At the PET-OMat, harmonic, at constant volume, on a structure that the potential relaxed and DFT didn't level, SrScO [No. 10] shows a harmonic heat capacity at 298 K by a learned potential of 66.3 J/(mol K).
At the r2SCAN level, La₂Pt₃SnGe₄ [No. 115] shows an energy above hull of 52 meV/atom, a cohesive energy of 5.25 eV/atom, a states at Fermi level of 0.29 per eV per atom, an unenhanced Sommerfeld coefficient of 6.8 mJ/(mol K²), a density of 10.33 g/cm³ and a formation energy with spin-orbit coupling of -0.867 eV/atom.